Simulation summary

| Crystal | Space group | Theory | Mean conduction-band effective mass parallel to the layers [m₀] |
|---|---|---|---|
| trigonal La2GeI2 | P-3m1, trigonal | r²SCAN+rVV10 | 0.31 |
| GaGeSe | P63mc | r²SCAN+rVV10 | 0.13 |
| LaCdAsI2 | R3m | r²SCAN+rVV10 | 1.11 |